DFT results

HSE06+D3 predicts that P2Te3 in P21/c has an energy of formation of 0.14 eV/atom.
r2SCAN predicts that Ti2Nb4NiRu5 in I4/mmm has a density of 9.465 g/cm³, a mean distance to the nearest neighbour of 2.678 Å, a lattice constant a of 4.300 Å, a lattice constant c of 19.58 Å, a mean distance from Ru to its 14 nearest neighbours of 2.871 Å and a mean distance from Ni to its 14 nearest neighbours of 2.907 Å.